Simulation summary

FeIrBr6 [P-31c]; r2SCAN+U+rVV10 shifted to the HSE06 gap; refractive index at 589 nm (E ⊥ c) 2.96; index of refraction along c at a wavelength of 589 nm 2.48